Within r2SCAN+U, rhombohedral Bi2FeInO6 (R3) (T = 300 K) is found to have a frequency at 50% cumulative lattice thermal conductivity of 39 1/cm and a frequency at 90% cumulative lattice thermal conductivity of 137 1/cm.
tetragonal LaNiPtSb2 (P4/nmm) was studied in r²SCAN, where its n(Pt 5d) per atom summed over filled states equals 9.1, its centroid of the occupied Pt 5d PDOS (E_F = 0) equals -3.49 eV, its n(Sb 5s) per atom summed over filled states equals 1.6, its centroid of the occupied Sb 5s PDOS (E_F = 0) equals -10.16 eV, its n(Sb 5p) per atom summed over filled states equals 3.4 and its centroid of the occupied Sb 5p PDOS (E_F = 0) equals -3.95 eV.
Within r2SCAN+rVV10, a-SiYON (27.8 at.% Si, 11.4 at.% Y, 37.1 at.% O and 23.7 at.% N) (remark: a learned potential made the glass) is found to have a mass density of 3.55 g/cm^3.
Within GGA-PBEsol, trigonal Mg2Hg3ZnS6 (P3m1) is found to have a compression modulus of 61 GPa.